## CaSnZn2O4 in C2/m
PBE results
volume of the unit cell: 212.8 Å³
number of formula units Z: 2

## hexagonal Mo3LiC2O2 in No. 194
r2SCAN results
volume of the unit cell: 155.7 Å³
number of atoms in the cell: 16
volume per atom: 9.730 Å³

## tetragonal Hg2GeSiP4 in No. 82
PBEsol results
volume of the unit cell: 344.2 Å³
number of formula units Z: 2

## orthorhombic barium zinc fluoride in No. 36
r2SCANh results
volume of the unit cell (24 atoms): 353.8 Å³
volume per atom: 14.74 Å³

## trigonal zirconium(IV) molybdate in No. 164
vdW-DF-cx results
volume of the unit cell: 171.0 Å³
number of atoms in the cell: 11
volume per atom: 15.54 Å³

## CoMoTeO6 in P21212
r2SCAN+U+rVV10 results
volume of the unit cell: 231.1 Å³
number of formula units Z: 2
volume per atom: 12.84 Å³

## α-ThSi2-type calcium disilicide
vdW-DF-cx results
volume of the unit cell (12 atoms): 245.8 Å³

## NaAgCuAuS2 in C2/m
r2SCAN results
volume of the unit cell (Z = 8): 942.2 Å³

## trigonal GaAl5As6 in No. 157
r2SCAN results
volume of the unit cell (Z = 1): 274.4 Å³

## rhombohedral Mo2Ta2WC5 in No. 160
r2SCAN results
volume of the unit cell (hexagonal axes): 321.3 Å³
number of formula units Z: 3
volume per atom: 10.71 Å³

## monoclinic Mo3Se2S2Te2 in No. 8
r2SCAN+rVV10 results
volume of the unit cell: 384.0 Å³
number of atoms in the cell: 18

## monoclinic Pt8Co3 in No. 12
EAM (force field) results
volume of the unit cell (Z = 2): 305.5 Å³

## orthorhombic HfReSe4 in No. 65
r2SCAN results
volume of the unit cell (Z = 2): 283.6 Å³

## Mg4PdAg2 in R-3m
HSE06 results
volume of the unit cell (hexagonal axes): 408.4 Å³
number of atoms in the cell: 21

## orthorhombic Zr2TiHfSe8 in No. 21
AM05 results
volume of the unit cell: 586.5 Å³
number of formula units Z: 2

## trigonal Ir3Si2 in No. 164
SCAN results
volume of the unit cell: 68.23 Å³
number of formula units Z: 1

## hexagonal VTaN2 in No. 194
r2SCAN results
volume of the unit cell (8 atoms): 79.36 Å³

## tetragonal potassium azide in No. 123
PBEsol results
volume of the unit cell: 68.29 Å³
number of atoms in the cell: 4

## Ba2CuO3 in Immm
PBEsol results
volume of the unit cell: 198.6 Å³
number of formula units Z: 2
volume per atom: 16.55 Å³

## monoclinic AlSi23C23N in No. 6
r2SCAN results
volume of the unit cell (48 atoms): 495.8 Å³

## CoNiCu in I4mm
HSE06 results
volume of the unit cell (Z = 2): 69.64 Å³
volume per atom: 11.61 Å³

## hexagonal Zr2Ta3Sc in No. 189
r2SCAN+SOC results
volume of the unit cell (Z = 1): 122.7 Å³

## LiBe4P3 in R-3m
HSE06 results
volume of the unit cell (hexagonal axes): 317.3 Å³
number of formula units Z: 3
volume per atom: 13.22 Å³

## trigonal ordered Cs1.5Rb0.5KBi in No. 156
PBEsol results
volume of the unit cell (8 atoms): 403.1 Å³

## MnCo3 in P-6m2
PBE results
volume of the unit cell (Z = 1): 42.81 Å³
volume per atom: 10.70 Å³

## cubic elemental silicon in No. 206
TPSS results
volume of the unit cell (16 atoms): 291.2 Å³

## trigonal Cu2SrS2 in No. 164
PET-OMAD-S (machine-learned potential) results
volume of the unit cell (Z = 1): 89.14 Å³

## orthorhombic Zn2CdSSe2 in No. 44
PBEsol results
volume of the unit cell: 277.5 Å³
number of atoms in the cell: 12
volume per atom: 23.12 Å³

## tetragonal Ta2Sc3N3O4 in No. 119
r2SCAN results
volume of the unit cell: 296.5 Å³
number of atoms in the cell: 24
volume per atom: 12.35 Å³

## InTe in Cm
rVV10 results
volume of the unit cell: 296.5 Å³
number of formula units Z: 4

## monoclinic Bi3SbSe2Te4 in No. 6
r2SCAN+D3(BJ) results
volume of the unit cell (10 atoms): 324.9 Å³

## hexagonal Ca3SiTe in No. 187
PET-OMat-S (machine-learned potential) results
volume of the unit cell: 152.5 Å³
number of formula units Z: 1